PbPd3O4 [Imma] was studied in HSEsol, where its theoretical minimum direct energy gap equals 1.09 eV, its bandgap calculated with spin–orbit coupling (SOC) equals 1.00 eV, its crystal density equals 9.31 g/cm3 and its E_hull (compound itself excluded from the hull) equals 23 meV/atom.